Calculated properties

| Compound | Symmetry | Method | Result |
|---|---|---|---|
| rock-salt GaN | Fm-3m, #225 | LDA | unit cell volume 73.12 Å³; number of formula units Z 4 |
| PrScO3 | Pnma, #62 | PBEsol | volume of the conventional unit cell 258.0 Å³; number of formula units Z 4 |
| Ba3SrTa4Ir4 | I4mm, #107 | r2SCAN | unit cell volume (24 atoms) 657.1 Å³ |
| Mn4Ta2O9 | P-3c1 | r2SCAN | cell volume 348.0 Å³; number of formula units Z 2 |
| CuAl8 | I4/mmm, #139 | r2SCAN | conventional cell volume (18 atoms) 276.5 Å³ |
| V4Co5Bi5 | I-4, #82 | PBEsol | volume of the unit cell 495.1 Å³; number of atoms in the cell 28; volume per atom 17.68 Å³ |
| Pb2Cd2SSe3 | P3m1, #156 | PBEsol | cell volume 253.2 Å³; number of formula units Z 1 |
| TiSi2 | Immm, #71 | SevenNet-l3i5 (machine-learned potential) | cell volume (Z = 2) 85.02 Å³ |
| V2Cu | Fmmm, #69 | PBEsol | cell volume V 148.5 Å³; number of atoms in the cell 12; volume per atom 12.38 Å³ |
| BaPbRhGe2 | Fmm2, #42 | PBEsol | volume of the unit cell (Z = 4) 462.6 Å³ |
| Ba3GeO5 | I4/mcm, #140 | r2SCAN | unit cell volume 623.2 Å³; number of atoms in the cell 36; volume per atom 17.31 Å³ |
| Au3Sn | Pmmn, #59 | r2SCAN | unit-cell volume 153.3 Å³; number of formula units Z 2 |